Computed values

## double perovskite Ba2InTaO6
r2SCAN shifted to the HSE06 gap results
photon energy hν at the 10 per micron onset of direct absorption: 6.25 eV
direct-transition absorption coefficient α(589 nm): 0.00 per μm
ideal solar cell efficiency η (thickness L = 0.5 μm, direct absorption): 0.0 %

## SnSb2F8 (C2/m, no. 12)
r2SCAN+rVV10 results
distance to the convex hull: 120 meV atom⁻¹
cohesive energy of the solid: 3.84 eV atom⁻¹
ρ_calc: 4.73 g/cm³
formation energy E_f calculated with spin–orbit coupling (SOC): -2.363 eV atom⁻¹

## Gd2Fe3Si5 (P4/mnc, no. 128)
r²SCAN results
partial DOS of Gd 5d states at EF per eV and Gd atom: 0.19
partial DOS of Gd 4f states at EF per eV and Gd atom: 0.021
partial DOS of Fe 3d states at EF per eV and Fe atom: 0.45
partial DOS of Si 3p states at EF per eV and Si atom: 0.088

## Cu2CrGeSe4 (I-42m, no. 121), +3% biaxial strain in the (001) plane
CHGNet 0.3.0 (machine-learned potential) results
strain energy: 4.234 meV atom⁻¹
average in-plane stress (tensile positive): 0.956 GPa

## YSc2 (Cm, no. 8)
r²SCAN results
worst-axis ρ0λ: 27.3 ×10⁻¹⁶ Ω m²
transport spin polarization Pt: 17 %

## TiPd6Cu (P4/mmm)
r²SCAN results
L*: 86
a* (CIELAB colour): -1
CIELAB yellow-blue coordinate b*: 2
metric chroma C*ab: 2

## K8P2S (Immm, no. 71)
r2SCAN+rVV10 results
atomic volume: 31.3 Å3/atom

## CsRb2UO4 (C2/m, no. 12)
r2SCAN+U results
dNN(U–O): 2.02 Å
dNN(Rb–O): 2.75 Å
dNN(Cs–O): 3.00 Å

## NiPd5 (C2/m, no. 12), j: 0.0, double counting: fixed, bands: pbesol, kelvin: 600
PBEsol+DMFT at 600 K with J = 0 eV and a fixed double counting, paramagnetic results
charge gap of the paramagnetic DMFT solution: 0.0 eV
DMFT long-time local moment along one axis in the paramagnetic state, maximum over sites: 0.71 μ_B
largest equal-time local moment along one axis in DMFT: 1.03 μ_B

## alpha-SnS (Pnma, no. 62)
r2SCAN+rVV10 and r2SCAN results
electron–LO-phonon coupling constant αe: 0.459
polaronic binding energy of a conduction electron: 15 meV
conduction-band polaron mass: 0.26 m_e
hole Fröhlich coupling constant: 0.624
hole-polaron binding energy Eb: 21 meV
polaron effective mass mp* (holes): 0.48 m_e

## PbSe3 (P2_1/m, no. 11), (100)-oriented surface, outermost layer Se, subsurface Se and Pb
r2SCAN+rVV10 results
Se surface-atom displacement along the outward normal, referenced to the slab center: 0.02 Å

## ZrRuMnAl (F-43m), +1.6% uniaxial strain along [001], other dimensions held
GGA-PBEsol results
local orbital moment on the most magnetic species: 0.074 μ_B
strain energy: 2.852 meV atom⁻¹
uniaxial tensile stress (negative in compression): 3.842 GPa

## LiCm2IrO6 (P2_1/c, no. 14)
r²SCAN results
average Li Bader charge: 0.90 e
average QTAIM charge on Cm: 2.16 e
average Ir Bader charge: 1.90 e
average O Bader charge: -1.19 e

## AuIn16Nb15O48 (P1, no. 1)
r2SCAN+rVV10 results
ρ_calc: 5.42 g/cm³
formation energy ΔEcp relative to the most competing phases: 142 meV atom⁻¹
cohesive energy of the solid: 5.80 eV atom⁻¹
DOS(EF): 0.05 per eV per atom

## GaAlBSb3 (Imm2)
HSE results
calculated Eg^dir: 0.620 eV

## TlAg3F7 (Cm)
HSE results
highest Ag on-site moment magnitude within atom-centered spheres: 0.32 μ_B
highest F on-site moment magnitude within atom-centered spheres: 0.13 μ_B

## La2Ir3CuGe4 (P-4m2)
r²SCAN results
electronic density of states N(EF) with SO coupling: 0.52 per eV per atom

## CsK2Ho(PO4)2 (P-3m1, no. 164), missing Cs atom
r2SCAN with HSE06 band edges results
remark: further charges may be stable
zero-phonon line for electron capture in charge state 0: 5.23 eV
relaxation energy E_rel (electron capture, initial charge 0): 1.41 eV
average phonon energy for electron capture in charge state 0: 82 meV
Huang–Rhys factor (lower bound) for electron capture in the 0 charge state: 17.2
classical NMP barrier (e⁻ capture, initial charge state 0): 2.59 eV
Eem (radiative e⁻ capture, initial charge 0): 3.82 eV

## beta-Sn, -2% biaxial strain in the (110) plane
DFT-LDA results
softest optical mode frequency at q = 0 (negative if unstable): 44.35 cm⁻¹

## Ni3In (Pmmn, no. 59)
r²SCAN results
average Ni Bader charge: -0.17 e
average In Bader charge: 0.51 e

## SrMgGe (Pnma), holes
r2SCAN + spin-orbit coupling results
remark: The undoped crystal's own electrons and holes change the coefficient by 10 μV/K or more up to 10¹⁹ per cm³ at 600 K and up to 10²⁰ at 900 K, and the second set's often at heavier doping and lower temperature too. Those values, of which some even have their sign reversed, hang on the gap, and on giving electrons and holes the same relaxation time. r2SCAN usually makes a gap too narrow. HSE06 gives these bands a gap of 0.35 eV
maximum S²σ/τ at 300 K: 5.3 ×10¹⁰ W/(m K² s)
maximum S²σ/τ at 600 K: 18 ×10¹⁰ W/(m K² s)
maximum S²σ/τ at 900 K: 32 ×10¹⁰ W/(m K² s)

## B2 ScAg (Pm-3m, no. 221)
r²SCAN results
position of the reflectivity dip: 540 nm
dip reflectivity R_dip: 31 %

## TiNbSbO6 (P-1, no. 2)
r²SCAN results
ion-clamped dielectric constant (r²SCAN): 5.88

## Tl2MnNpTe4 (P2/m, no. 10)
r2SCAN+rVV10 results
total magnetic moment per atom: 1.00 μB/atom

## MnTeO4 (P2_1/c, no. 14)
r2SCAN + spin-orbit coupling results
magnetocrystalline anisotropy coefficient: 0.40 MJ/m³
magnetocrystalline anisotropy energy: 0.18 meV per magnetic atom

## Cu9Al3Ge (P-43m, no. 215)
GGA-PBEsol results
total magnetic moment per atom: 0.00 μB/atom

## Ca8As5Se (I-4, no. 82)
r2SCAN+rVV10 results
elastic constant C11: 104 GPa
elastic constant C12: 24.6 GPa
elastic constant C13: 23.6 GPa
elastic constant C33: 102 GPa
elastic constant C44: 23.4 GPa
elastic constant C66: 24.8 GPa

## Heusler Ni2MnSn (Fm-3m, no. 225), (110)-oriented surface, outermost layer Ni2MnSn, subsurface Ni2MnSn
r²SCAN results
surface energy σ: 1.34 J m-2

## ThNBr (P4/nmm, no. 129)
HSE results
calculated VBM–CBM gap: 3.62 eV

## SrPdSn2Si (I4mm)
r²SCAN results
remark: metallic, and in good metals electrons carry most of the heat
K/μ: 2.37
speed of sound (longitudinal): 4.16 km s⁻¹
transverse wave speed cT: 2.16 km s⁻¹
Debye-averaged speed of sound: 2.42 km s⁻¹
Debye temp.: 252 K
κ_min: 0.58 W/(m·K)

## SrLaRu (Cmcm, no. 63)
GGA-PBEsol results
atomic volume: 30.5 Å3/atom

## PaOSeI (R3m, no. 160)
r2SCAN+rVV10 results
calculated minimum direct band gap: 1.05 eV
calculated energy gap including spin-orbit interaction: 0.48 eV